First-principles data

HfCuAuAl (#216) by r2SCAN → electronic density of states N(EF) with SO coupling 0.29 per eV per atom
Ca2Cu4AuGe3 (#115) by r2SCAN → electronic density of states N(EF) with SO coupling 0.36 per eV per atom
Ta5Ga2Sn (#69) by r2SCAN → electronic density of states N(EF) with SO coupling 0.65 per eV per atom
Y6PtCu2 (Immm) by r2SCAN → electronic density of states N(EF) with SO coupling 0.86 per eV per atom, cohesive energy with SOC 4.54 eV atom⁻¹
MgVIr2 (#123) by r2SCAN → electronic density of states N(EF) with SO coupling 0.62 per eV per atom, cohesive energy with SOC 5.31 eV atom⁻¹
Sr4Au2In5 (#10) by r2SCAN → electronic density of states N(EF) with SO coupling 0.48 per eV per atom
Sc3Zr3NiTe2 (#189) by r2SCAN → electronic density of states N(EF) with SO coupling 0.71 per eV per atom
Cu2HgSnTeS3 (Cm) by r2SCAN → electronic density of states N(EF) with SO coupling 0.002 per eV per atom
Ba6Bi2AsS (#14) by r²SCAN+rVV10 → electronic density of states N(EF) with SO coupling 0.38 per eV per atom
BaSr3Ir (Cmc21) by r²SCAN+rVV10 → electronic density of states N(EF) with SO coupling 0.56 per eV per atom
Y3FeAl3Sn2 (#189) by r2SCAN → electronic density of states N(EF) with SO coupling 0.19 per eV per atom
Ta11Ru (#71) by r2SCAN → electronic density of states N(EF) with SO coupling 1.01 per eV per atom, cohesive energy with SOC 7.50 eV atom⁻¹
Ba3Ta2S7 (I4/mmm) by r²SCAN+rVV10 → electronic density of states N(EF) with SO coupling 0.21 per eV per atom
AuCu3-type USn3 by r2SCAN → electronic density of states N(EF) with SO coupling 0.76 per eV per atom
SrRu4Bi12 (Im-3) by r²SCAN+rVV10 → electronic density of states N(EF) with SO coupling 0.49 per eV per atom
LaHfSn3 (#194) by r2SCAN → electronic density of states N(EF) with SO coupling 0.25 per eV per atom
MgPt5Al2 (I4/mmm) by r2SCAN → electronic density of states N(EF) with SO coupling 0.29 per eV per atom, cohesive energy with SOC 5.21 eV atom⁻¹
WTe3 (#14) by r²SCAN+rVV10 → electronic density of states N(EF) with SO coupling 0.22 per eV per atom
La2IrCu (#123) by r2SCAN → electronic density of states N(EF) with SO coupling 0.69 per eV per atom, cohesive energy with SOC 4.89 eV atom⁻¹
Sc3NiPd2Sn3 (P-62m) by r2SCAN → electronic density of states N(EF) with SO coupling 0.26 per eV per atom
In3SnO6 (#148) by r2SCAN → electronic density of states N(EF) with SO coupling 0.09 per eV per atom
Ag7Au3Ga (#156) by r2SCAN → electronic density of states N(EF) with SO coupling 0.33 per eV per atom
UNpGa (#2) by r2SCAN → electronic density of states N(EF) with SO coupling 1.38 per eV per atom
HfVP (#62) by r2SCAN → electronic density of states N(EF) with SO coupling 0.41 per eV per atom, cohesive energy with SOC 5.85 eV atom⁻¹
Y2PtGe (P21/m) by r2SCAN → electronic density of states N(EF) with SO coupling 0.19 per eV per atom
BaNiPtGe2 (#119) by r2SCAN → electronic density of states N(EF) with SO coupling 0.58 per eV per atom
Ta2WTe6 (#12) by r²SCAN+rVV10 → electronic density of states N(EF) with SO coupling 0.28 per eV per atom
Ca2Sn2AsP (#99) by r²SCAN+rVV10 → electronic density of states N(EF) with SO coupling 0.23 per eV per atom
Y6CuBi2 (#189) by r²SCAN+rVV10 → electronic density of states N(EF) with SO coupling 0.61 per eV per atom
La2CoIr3Si4 (#115) by r2SCAN → electronic density of states N(EF) with SO coupling 0.57 per eV per atom, cohesive energy with SOC 5.97 eV atom⁻¹
VNi3Pt6 (#11) by r2SCAN → electronic density of states N(EF) with SO coupling 0.90 per eV per atom, cohesive energy with SOC 5.17 eV atom⁻¹
Mg2IrAl (P63/mmc) by r2SCAN → electronic density of states N(EF) with SO coupling 0.50 per eV per atom, cohesive energy with SOC 3.91 eV atom⁻¹